Q: What does DFT-LDA give for GaAg₆Mg₂ in P4₂/mnm, #136?
A: The magnetic moment is 0.00 μ_B/atom.

Task: estimate the hybrid DFT (HSE06) result for Ca2IrBiO6 in R-3 (remark: doubtful: the run may have ended in a false, metastable or unconverged electronic or spin state).
Answer: theoretical band-gap energy 0.44 eV